Computed values

## Ir(111) on BaF2(110) (fluorite structure)
r2SCAN+rVV10 results
remark: this method failed a lab check: a work of adhesion's change between two substrates
interfacial cleavage energy: 0.520 J m⁻²
adhesion energy Wad (capped at twice the metal's surface energy): 0.522 J m⁻²
equilibrium contact angle: 145 °

## HfIrSi₂ (No. 31)
DFT (PBEsol) results
lowest zone-center optical phonon frequency (negative if imaginary): 73.59 cm⁻¹
λ: 0.725
electronic mean free path at T = 300 K: 2.578 nm

## Ti2Mo6Al (C2/m)
r2SCAN meta-GGA results
⟨ε2^inter⟩ (800–2500 nm): 70

## La₂Rb₃Se₆Y (No. 12)
r2SCAN+rVV10 results
energy above the convex hull: 6 meV/atom
cohesive energy: 4.69 eV/atom
crystal density: 4.67 g/cc

## Ti3W(PO4)6 (R3)
r2SCAN meta-GGA results
single-crystal elastic constant C11: 145 GPa
single-crystal elastic constant C12: 19.6 GPa
single-crystal elastic constant C13: 47.8 GPa
single-crystal elastic constant C33: 69.4 GPa
single-crystal elastic constant C44: 50.1 GPa
single-crystal elastic constant C14: -9.4 GPa

## Ho₂O₆Rb₃Tm (No. 12)
r2SCAN shifted to the HSE06 gap results
remark: 4f levels left out
direct absorption edge (α = 1 μm⁻¹): 5.31 eV
computed excess of the optical onset over the energy gap: 0.19 eV
direct absorption edge (α = 10 μm⁻¹): 5.60 eV
coefficient of direct absorption for 589 nm light: 0.00 per μm
ideal solar cell efficiency for a 0.5 μm thick absorber with direct absorption only: 0.0 %

## FeGe₂NiY (No. 119)
r2SCAN meta-GGA results
electron occupation of the 4d subshell per yttrium atom: 2.1
mean energy of the filled yttrium 4d states measured from the Fermi level: -2.71 eV
electron occupation of the 3d subshell per iron atom: 6.8
mean energy of the filled iron 3d states measured from the Fermi level: -2.35 eV
electron occupation of the 3d subshell per nickel atom: 8.9
mean energy of the filled nickel 3d states measured from the Fermi level: -2.00 eV

## amorphous B2O3
r2SCAN+rVV10 results
remark: a learned potential made the glass
electronic contribution to the dielectric constant: 2.17
static dielectric constant: 3.33